- CoPdS2 (cobalt palladium sulfide) (P-6m2, no. 187): r²SCAN+rVV10 cell volume V (4 atoms) 60.68 Å³
- Pb2ZrSnO6 (lead zirconium tin oxide) (P4mm, no. 99): PBE cell volume V 146.1 Å³, number of formula units Z 1, volume per atom 14.61 Å³
- Li3MnPu2Se6 (C2/m): r2SCAN cell volume V (24 atoms) 544.3 Å³
- MgCd3S2Te2 (Cm, no. 8): vdW-DF3-opt1 cell volume V 457.6 Å³, number of formula units Z 2, volume per atom 28.60 Å³
- C14H11N3O2S (P-1): r²SCAN+rVV10 cell volume V (62 atoms) 623.1 Å³
- BaInSiF (P4/nmm, no. 129): r²SCAN+D3(BJ)-ATM+SOC cell volume V (Z = 2) 188.6 Å³
- C40 chromium disilicide: PBE cell volume V (9 atoms) 107.5 Å³, volume per atom 11.95 Å³
- Zn3GaAlS6 (zinc gallium aluminum sulfide) (R3m, no. 160): MACE-MPA-0 (machine-learned potential) cell volume V (hexagonal axes, 33 atoms) 661.8 Å³, volume per atom 20.06 Å³
- PbCd4S4Se (I-4m2, no. 119): SevenNet-l3i5+D3(BJ) (machine-learned potential) cell volume V 556.8 Å³, number of atoms in the cell 20
- HZO (P-4m2, no. 115): SCAN+rVV10 cell volume V (6 atoms) 66.04 Å³
- gray arsenic: LDA cell volume V (hexagonal axes) 122.2 Å³, number of atoms in the cell 6
- InGaAl2O6 (indium gallium aluminum oxide) (R3, no. 146): PBE cell volume V (hexagonal axes) 303.8 Å³, number of formula units Z 3
- CuPt-ordered GaAlAs2: GFN1-xTB (tight binding) cell volume V (hexagonal axes, 12 atoms) 273.8 Å³
- CdSnO3 (R32): SevenNet-0 (machine-learned potential) cell volume V (hexagonal axes) 405.7 Å³, number of atoms in the cell 30
- Hg2Zn3Se3Te2 (Cm, no. 8): Stillinger-Weber (force field) cell volume V 539.3 Å³, number of atoms in the cell 20
- Sc3Ru2Zn intermetallic (P4/mmm, no. 123): PBEsol cell volume V (6 atoms) 99.85 Å³
- cubic Laves phase HoPt2: B3LYP cell volume V 459.6 Å³, number of formula units Z 8
- BaMnNiAs2 (barium manganese nickel arsenide) (P4/nmm, no. 129): PBE cell volume V 214.1 Å³, number of atoms in the cell 10
- ZrTiNbGa intermetallic (Cmm2, no. 35): BEEF-vdW cell volume V 146.6 Å³, number of atoms in the cell 8, volume per atom 18.32 Å³
- CuGeNO (Pmc21, no. 26): SevenNet-l3i5 (machine-learned potential) cell volume V (Z = 2) 110.5 Å³
- Co3PtCu3 intermetallic (R3m, no. 160): SevenNet-l3i5 (machine-learned potential) cell volume V (hexagonal axes) 257.4 Å³, number of atoms in the cell 21
- NbMo2Se2Te4 (P3m1): LDA cell volume V (9 atoms) 209.8 Å³
- K2Mn4GeSe3 (Amm2): r²SCAN+rVV10 cell volume V (20 atoms) 475.4 Å³
- half-Heusler LiAlSi: r2SCAN cell volume V (Z = 4) 208.1 Å³, volume per atom 17.34 Å³
- InGa4AlP6 (indium gallium aluminum phosphide) (P3m1, no. 156): r2SCAN cell volume V 253.9 Å³, number of atoms in the cell 12
- Sc4Sn3 (I-43d): r²SCAN+rVV10 cell volume V 662.2 Å³, number of atoms in the cell 28
- TlAsS2 (P21/c, no. 14): HSE06+D3 cell volume V 790.7 Å³, number of atoms in the cell 32
- silver telluride (I4/mmm, no. 139): PET-OMAD-S (machine-learned potential) cell volume V 142.9 Å³, number of formula units Z 2, volume per atom 23.81 Å³
- C3H3O2Br (Cmc21, no. 36): r²SCAN+rVV10 cell volume V 416.2 Å³, number of atoms in the cell 36, volume per atom 11.56 Å³
- Hf6CN5 (C2/m): PBEsol cell volume V (Z = 2) 275.4 Å³
- Cu3InSe6 (copper indium selenide) (Cmmm, no. 65): BEEF-vdW cell volume V 456.3 Å³, number of formula units Z 2
- AuS2Cl (C2221, no. 20): rev-vdW-DF2 cell volume V 391.3 Å³, number of atoms in the cell 16